First-principles data

* NH₄BC₄N₄ (space group I4₁/a): r2SCAN+rVV10 unit-cell volume (56 atoms) 695.5 Å³